r2SCAN+U run on CoFe3P4O16 (space group Pm) finished: effective density of states for holes at T = 300 K = 3.3e+20 cm^-3, E(VB) − E(VB−1) in the spin channel of the valence-band maximum = 0.06 eV, absolute VBM↑–VBM↓ separation = 0.12 eV
r2SCAN+U run on CrBe2TlF8 (space group R-3) finished: effective density of states for holes at T = 300 K = 7.9e+20 cm^-3, E(VB) − E(VB−1) in the spin channel of the valence-band maximum = 0.19 eV, absolute VBM↑–VBM↓ separation = 0.01 eV